DFT results

hybrid DFT (HSE06) predicts that LuKTe₂ [R3̄m] has a unit cell volume (hexagonal axes) of 416.9 Å³ and a number of atoms in the cell of 12.

SCAN+rVV10 gives LiSi₂P₃ [Imm2] a cell volume V of 224.5 Å³ and a number of formula units Z of 2.

DFT (r2SCAN) gives HgPt [R3̄m] a volume of the unit cell (hexagonal axes, 6 atoms) of 108.5 Å³.

PET-OMat-S (machine-learned potential) predicts that CrMnF₄ [Cmmm] has a volume of the conventional unit cell of 162.8 Å³ and a number of atoms in the cell of 12.

hybrid DFT (HSE06) gives BaPd2Pt2Ag [Imm2] a unit cell volume (Z = 2) of 233.7 Å³ and a volume per atom of 19.47 Å³.

WC predicts that Al₂Sc₃As₃Se₃ [Pmm2] has a unit cell volume (Z = 1) of 299.7 Å³.

DFT (r2SCAN) predicts that CrMg₃N₄ [C2/m] has a cell volume V of 370.5 Å³ and a number of formula units Z of 4.

r2SCAN+D3(BJ) gives HgPtCl6 [C2/m] a cell volume V (Z = 2) of 393.3 Å³.

vdW-DF3-opt2 gives Cd₃Cs₂Te₄ [Ibam] a conventional cell volume (Z = 4) of 1359 Å³.

DFT (r2SCAN) gives Sn₅In₂V₃ [C2/m] a cell volume (Z = 8) of 1921 Å³ and a volume per atom of 24.01 Å³.

DFT (LDA) predicts that PtZrMg [P6̄2m] has a volume of the conventional unit cell of 162.6 Å³, a number of formula units Z of 3 and a volume per atom of 18.06 Å³.

PET-MAD-S 1.6 (machine-learned potential) gives Al₄PBi₂Sb [I4̄2m] a unit-cell volume of 451.0 Å³ and a number of formula units Z of 2.